formula  space group  system  functional  remark  result  expt.
SmFeGe2O7  P21/c  -  r2SCAN+U  -  net moment without 4f moments 0.00 μB per formula unit  -
gallium sesquioxide (Ga2O3)  Pnma  in the unit cell of Sc2O3  r2SCAN  -  lowest optical phonon at the zone centre (negative if imaginary) -184.3 cm⁻¹; long-wavelength refractive index (mean over directions) 2.083  unstrained Ga2O3 (C2/m): refractive index = 1.92 (at 589 nm)
KGaBr3  C2/m  in the unit cell of RbGaBr3  PBEsol  without LO-TO splitting  highest zone-center phonon 303 cm⁻¹  -
SrAg2BiF8  P-1  -  r2SCAN  -  density 6.10 g/cm³  -